First-principles data

compound  space group  functional  result
Y$_3$Pd$_2$Al  P4/mmm  SevenNet-0 (machine-learned potential)  unit-cell volume 134.8 Å³; number of formula units Z 1
In$_4$Pb  P$\bar{3}$m1  PBEsol+D3  unit-cell volume (Z = 1) 128.4 Å³
Cu$_2$ZnGeTe$_4$  Aem2  PBEsol  unit-cell volume (Z = 4) 850.1 Å³
In$_2$Al$_2$PAs$_3$  P$\bar{4}$m2  PET-OMat-S (machine-learned potential)  unit-cell volume 205.3 Å³; number of formula units Z 1
Eu2Zn5Sb  Cmcm  PBE+U  unit-cell volume (32 atoms) 717.8 Å³; volume per atom 22.43 Å³
CuYSn  P63mc  PBEsol  unit-cell volume 124.8 Å³; number of formula units Z 2; volume per atom 20.80 Å³
Mg$_3$NiP$_2$O$_9$  C2/m  PBE+U  unit-cell volume 681.6 Å³; number of atoms in the cell 60; volume per atom 11.36 Å³
Zn(OH)$_2$  P2$_1$2$_1$2$_1$  r2SCAN+rVV10  unit-cell volume 203.6 Å³; number of atoms in the cell 20; volume per atom 10.18 Å³
Mo$_3$Se$_3$I  R$\bar{3}$  r2SCAN  unit-cell volume (hexagonal axes, Z = 6) 979.4 Å³
Sb3GaS4Te2  Cm  HSE06  unit-cell volume (20 atoms) 696.3 Å³; volume per atom 34.81 Å³
GdZn$_3$As$_3$  P6$_3$/mmc  r2SCAN  unit-cell volume (14 atoms) 301.0 Å³; volume per atom 21.50 Å³
TiTaSi$_4$  F222  SevenNet-l3i5 (machine-learned potential)  unit-cell volume 348.2 Å³; number of atoms in the cell 24